Calculated properties

With r²SCAN+rVV10, we obtain for Au2Te3Se (P-1) a maximum ρλ over the transport axes of 22.3 ×10⁻¹⁶ Ω m². Calculations on IrAsBr2 (P3m1) with HSE06 yield a computed Eg^dir of 2.81 eV, a computed fundamental gap including spin–orbit effects of 2.09 eV and a computed smallest same-k valence-to-conduction gap with SOC of 2.55 eV. Calculations on a (001)-oriented surface of Zr₂O (P4₂/mnm) (t_film = 4.9 Å) with LDA yield a density of electronic states g(E) within roughly 0.2 eV on either side of the Fermi level of 0.758 states/eV per atom. Calculations on MnPd₅S (P4/mmm) with r²SCAN+SOC yield an anisotropy energy E_ani of -0.22 meV per magnetic atom. With r²SCAN, we obtain for V₂CrPt₉ (P4/mmm) a minimum vanadium–platinum bond distance d_min of 2.70 angstrom, a minimum Pt–Pt interatomic distance of 2.74 angstrom and a minimum chromium–platinum bond distance d_min of 2.75 angstrom. Calculations on Pd₄CuSb₂ (P4/mmm) with r²SCAN yield a minimum palladium–copper bond distance d_min of 2.70 angstrom and a minimum palladium–antimony bond distance d_min of 2.70 angstrom. With r²SCAN, we obtain for MgPd₅P (P4/mmm) a highest phonon energy ħω_max of 42 meV. Calculations on C₄H₁₄I₂CoN₂O₆ (P2₁/c) with PBEsol yield a formation energy from the elements of -0.7 eV/atom.